Computed values

Formula & Symmetry & Method & Result \\
\hline
Cs$_{6}$H$_{5}$Br & C2/m & hybrid DFT (HSE06) & computed band gap 3.8 eV \\
GaSn$_{2}$As & I$\bar{4}$2d & r2SCAN+rVV10 & ρ 5.52 g/cm^3; decomposition energy ΔE$_{d}$ (compound minus competing phases) 156 meV/atom; cohesive energy per atom 3.32 eV/atom; N(E$_{F}$) 0.00 per eV per atom \\